DFT results

NpCuPO in P4/nmm
functional: DFT-r2SCAN
shear modulus: 69 GPa

ScRuAl5 in P4/mmm
functional: DFT-r2SCAN
shear modulus: 72.8 GPa
Young's modulus: 179 GPa
Poisson ratio: 0.23
density: 3.93 g/cm³
hydrostatic bulk modulus: 109 GPa
universal anisotropy index: 0.29

C7H3NO4Pb in P21/c
functional: r2SCAN+rVV10
shear modulus: 7.8 GPa
Young's modulus: 21.2 GPa
Poisson ratio: 0.36
density: 3.43 g/cm³
hydrostatic bulk modulus: 21.8 GPa
universal anisotropy index: 2.7

La2Ir4Sn3Ge in P-4m2
functional: DFT-r2SCAN
shear modulus: 38.8 GPa
Young's modulus: 107 GPa
Poisson ratio: 0.37
density: 11.5 g/cm³
hydrostatic bulk modulus: 141 GPa
universal anisotropy index: 0.03

AuCrSnSe3 in Cmcm
functional: DFT-r2SCAN
shear modulus: 24.1 GPa
Young's modulus: 62.8 GPa
Poisson ratio: 0.30
density: 7.21 g/cm³
hydrostatic bulk modulus: 46.2 GPa
universal anisotropy index: 1.4

Cu3(PO4)2 in R3
functional: DFT-r2SCAN
shear modulus: 33.7 GPa
Young's modulus: 86.0 GPa
Poisson ratio: 0.28
density: 4.11 g/cm³
hydrostatic bulk modulus: 63.8 GPa
universal anisotropy index: 0.24

CaAl2Si6O16·5H2O in P21
functional: DFT-r2SCAN
shear modulus: 32.0 GPa
Young's modulus: 79.9 GPa
Poisson ratio: 0.25
density: 2.22 g/cm³
hydrostatic bulk modulus: 49.5 GPa
universal anisotropy index: 0.60
experimental value: density = 2.21 g/cm³ (goosecreekite)

C15 LaRh2 in Fd-3m
functional: DFT-r2SCAN
shear modulus: 45.2 GPa
Young's modulus: 123 GPa
Poisson ratio: 0.36
density: 10.2 g/cm³
hydrostatic bulk modulus: 146 GPa
universal anisotropy index: 0.68

LaZn2Al6 in P4/mmm
functional: DFT-r2SCAN
shear modulus: 18.1 GPa
Young's modulus: 50.6 GPa
Poisson ratio: 0.40
density: 4.38 g/cm³
hydrostatic bulk modulus: 82.4 GPa
universal anisotropy index: 7.6

RbSmS2 in R-3m
functional: r2SCAN+rVV10
shear modulus: 29 GPa
Young's modulus: 71 GPa

Ta5Se2 in I4/mmm
functional: r2SCAN+rVV10
shear modulus: 46.8 GPa
Young's modulus: 120 GPa
Poisson ratio: 0.28
density: 13.4 g/cm³
hydrostatic bulk modulus: 72.4 GPa
universal anisotropy index: 2.1

BaSn3S4 in Pm
functional: r2SCAN+rVV10
shear modulus: 23 GPa
Young's modulus: 57 GPa

KMn3O6 in C2/c
functional: r2SCAN+U
shear modulus: 32 GPa
Young's modulus: 82 GPa

SnTeS4 in P2/m
functional: r2SCAN+rVV10
shear modulus: 19.1 GPa
Young's modulus: 48.0 GPa
Poisson ratio: 0.25
density: 4.33 g/cm³
hydrostatic bulk modulus: 24.6 GPa
universal anisotropy index: 4.1

C6H2O2F4 in P21/c
functional: r2SCAN+rVV10
shear modulus: 6.5 GPa
Young's modulus: 17.4 GPa
Poisson ratio: 0.35
density: 2.13 g/cm³
hydrostatic bulk modulus: 15.3 GPa
universal anisotropy index: 6.5

Sc5O5N in C2/m
functional: DFT-r2SCAN
shear modulus: 117 GPa
Young's modulus: 288 GPa

LaSc3Se6 in P21/m
functional: r2SCAN+rVV10
shear modulus: 35 GPa
Young's modulus: 90 GPa

YMnRuSi2 in I-4m2
functional: DFT-r2SCAN
shear modulus: 88.3 GPa
Young's modulus: 220 GPa
Poisson ratio: 0.24
density: 6.14 g/cm³
hydrostatic bulk modulus: 144 GPa
universal anisotropy index: 0.13

C10H4I2O3 in P-1
functional: r2SCAN+rVV10
shear modulus: 6.9 GPa
Young's modulus: 17.9 GPa
Poisson ratio: 0.29
density: 2.83 g/cm³
hydrostatic bulk modulus: 13.2 GPa
universal anisotropy index: 4.7

CaNi4Ge in Cmmm
functional: DFT-r2SCAN
shear modulus: 66.6 GPa
Young's modulus: 173 GPa
Poisson ratio: 0.29
density: 6.97 g/cm³
hydrostatic bulk modulus: 138 GPa
universal anisotropy index: 0.18

Mo2SbS2 in P21/m
functional: DFT-r2SCAN
shear modulus: 54 GPa
Young's modulus: 133 GPa

HfTiN2 in I41/amd
functional: DFT-PBEsol
shear modulus: 178 GPa
Young's modulus: 441 GPa

Sc4Pd7Ga6 in Im-3m
functional: DFT-r2SCAN
shear modulus: 61.0 GPa
Young's modulus: 158 GPa
Poisson ratio: 0.29
density: 7.96 g/cm³
hydrostatic bulk modulus: 128 GPa
universal anisotropy index: 0.23

AgZn3GaS5 in P1
functional: DFT-r2SCAN
shear modulus: 29.4 GPa
Young's modulus: 77.8 GPa
Poisson ratio: 0.32
density: 4.36 g/cm³
hydrostatic bulk modulus: 73.8 GPa
universal anisotropy index: 0.23